Simulation summary

OsK$_{3}$Cs$_{2}$O$_{6}$ [C2/m]; DFT-r2SCAN; E above hull 29 meV atom⁻¹; E$_{coh}$ 3.91 eV per atom; density 4.77 g cm⁻³; heat of formation with spin-orbit effects included -1.490 eV per atom
HfPd$_{2}$Ge$_{2}$ [I4/mmm]; HSE12s; near-Fermi-level density of states (DOS, window half-width ≈ 0.2 eV) 0.338 states/eV per atom
InAu$_{4}$Cu$_{4}$ [I4/m]; DFT-r2SCAN; In 5p electron count per atom (filled states) 2.5; occupied In 5p band center relative to the Fermi level -3.99 eV
BiAu$_{5}$ [Cmmm]; DFT-r2SCAN; EFG V$_{zz}$ (Bi) 7.70 ×10²¹ V/m²; η$_{Q}$(Bi) 0.39; modulus of the bismuth nuclear quadrupole coupling e²Qq/h 78.6 MHz; max. NQR freq. (Bi) 12.9 MHz
Mg$_{4}$S$_{2}$SeTe [Cm]; MACE-MPA-0 (machine-learned potential); softest optical mode frequency at q = 0 (negative if unstable) 53.02 cm-1
a-Hf-Al-Ti-O (cation ratio Hf:Al:Ti = 59:30:11); r2SCAN+rVV10 (remark: a learned potential made the glass); density 7.25 g cm⁻³
Ga$_{3}$Pd$_{2}$U [P6/mmm]; PBEsol+D3(BJ) (remark: not the ground state); near-Fermi-level density of states (DOS, window half-width ≈ 0.2 eV) 1.499 states/eV per atom; electron spin polarization in an energy window around E$_{F}$ 75.52 %; largest on-site spin moment 2.044 Bohr magnetons [observed: Ga3Pd2U (BaB2Pt3 type, P63/mmc): ordered moment = 0.5 μB (for U, neutron diffraction)]
TlPbPmBr6 [P-31c]; r2SCAN+rVV10; m* of holes parallel to the (001) plane 0.90 m_e; c-axis hole mass m$_{h}$,c 1.4 m_e
Sn$_{2}$SrBaTe$_{4}$ [P2/m]; OFR2; hole conductivity effective mass (directional harmonic mean) 0.307 m_e
Rh$_{4}$La$_{2}$LiP$_{3}$ [P$\bar{4}$m2]; DFT-r2SCAN; modulus of the lanthanum nuclear quadrupole coupling e²Qq/h 33.3 MHz; max. NQR freq. (La) 7.05 MHz
CoRhScSi$_{2}$ [C2], uniaxially strained by +1% along [100]; PET-OMat-S (machine-learned potential); energy relative to the unstrained structure 1.090 meV atom⁻¹; uniaxial tensile stress (negative in compression) 2.323 GPa
ZnCu$_{2}$Pd$_{3}$ [P$\bar{3}$m1]; DFT-r2SCAN; average Pd Bader charge -0.33 e; average Cu Bader charge 0.23 e; average Zn Bader charge 0.52 e
AlZr$_{5}$Sb$_{2}$ [I4/mcm]; DFT-r2SCAN; spectral reflectance R(λ) at 450 nm 41 %; spectral reflectance R(λ) at 550 nm 45 %; spectral reflectance R(λ) at 633 nm 48 %; spectral reflectance R(λ) at 650 nm 50 %
Au$_{4}$V [C2/m], under biaxial strain of +3% in the (100) plane; PBEsol+DMFT; maximum PM-phase persistent d-shell moment 2.937 Bohr magnetons; highest instantaneous on-site magnetic moment of the d electrons 3.207 Bohr magnetons
Ag3Co2Cl8 [C2/m]; r2SCAN+U; ρλ along the worst axis 91.1 ×10⁻¹⁶ Ω m²; current spin polarization 66 %
C$_{28}$H$_{24}$CoN$_{6}$O$_{8}$ [P$\bar{1}$]; r2SCAN+rVV10; ΔE$_{f}$ -0.27 eV per atom